Crystal; Space group; Functional; Remark; Formation energy [eV per atom]
stannite Cu₂CdGeTe₄; -; MS2; doubtful: it includes the strain energy of another functional's geometry; -0.14
Pt2Cu2Al; R-3m; r2SCAN meta-GGA; -; -0.15